First-principles data

Pb3ZnSTe3 (space group Amm2)
functional: r²SCAN
conventional cell volume: 520.7 Å³
number of atoms in the cell: 16

PbHg₄Te₅ (space group I4̄m2, no. 119)
functional: r²SCAN
unit cell volume: 757.5 Å³
number of atoms in the cell: 20

GeAs2S4 (space group Pnma)
functional: PET-MAD-S 1.6 (machine-learned potential)
conventional cell volume: 672.7 Å³
number of formula units Z: 4

In₃Ag₅O₄ (space group C2/m, no. 12)
functional: PBEsol
volume of the unit cell (24 atoms): 443.1 Å³

La₃SiTe₂ (space group Fddd, no. 70)
functional: r²SCAN+rVV10
cell volume: 3149 Å³
number of formula units Z: 16

Au₂Pd₂In₃Sn (space group Pmm2, no. 25)
functional: PBE
volume of the unit cell (8 atoms): 164.4 Å³

Cd₅OS₄ (space group I4̄m2, no. 119)
functional: PBEsol
cell volume (Z = 2): 455.8 Å³
volume per atom: 22.79 Å³

Zn₂GaSbN₄ (space group I4̄, no. 82)
functional: r²SCAN+rVV10
unit-cell volume: 197.6 Å³
number of atoms in the cell: 16
volume per atom: 12.35 Å³

PdNi₂Ga (space group P4/mmm, no. 123)
functional: r²SCAN+rVV10
conventional cell volume (Z = 1): 48.86 Å³

Tl3TaSe6 (space group C2)
functional: r²SCAN
conventional cell volume (Z = 4): 1309 Å³
volume per atom: 32.73 Å³

CaMgPt₂O₆ (space group R3, no. 146)
functional: r²SCAN
volume of the unit cell (hexagonal axes): 338.9 Å³
number of formula units Z: 3
volume per atom: 11.30 Å³

La₂VRh₃As₄ (space group P4̄m2, no. 115)
functional: r²SCAN
unit cell volume (10 atoms): 189.5 Å³
volume per atom: 18.95 Å³

Ga₄PN₃ (space group P4̄3m, no. 215)
functional: LDA
cell volume V: 104.0 Å³
number of formula units Z: 1

In₂B₃P₄As (space group R3m, no. 160)
functional: r²SCAN+D3(BJ)
volume of the conventional unit cell (hexagonal axes, Z = 3): 507.5 Å³
volume per atom: 16.92 Å³

Ba₃Ga₆O₁₁(O₂) (space group C2, no. 5)
functional: r²SCAN
cell volume V (Z = 4): 1368 Å³

Ta₃SeI₄Br₃ (space group P3m1, no. 156)
functional: r²SCAN+rVV10
unit-cell volume (11 atoms): 317.6 Å³

Ac₈Pd₉Se₁₂ (space group I4̄2d, no. 122)
functional: r²SCAN
volume of the unit cell: 2819 Å³
number of atoms in the cell: 116
volume per atom: 24.30 Å³

Nb₂MoSiTe₆ (space group Pnma, no. 62)
functional: optB86b-vdW
cell volume V: 1021 Å³
number of atoms in the cell: 40

GdYNi₇ (space group R3̄m, no. 166)
functional: PBE+U
volume of the unit cell (hexagonal axes): 765.2 Å³
number of atoms in the cell: 54

Zr2SnSe3Te3 (space group P3m1)
functional: LDA
cell volume V (Z = 1): 243.7 Å³

In₄GaAs₄Sb (space group R3m, no. 160)
functional: r²SCAN+D4
conventional cell volume (hexagonal axes): 847.8 Å³
number of formula units Z: 3

YCu2P2 (space group P-3m1)
functional: PBEsol
conventional cell volume: 81.65 Å³
number of atoms in the cell: 5

AgCdSn (space group I4mm, no. 107)
functional: PBEsol
cell volume: 127.2 Å³
number of atoms in the cell: 6

MgLaAgIn (space group F4̄3m, no. 216)
functional: PBEsol
cell volume V: 384.7 Å³
number of formula units Z: 4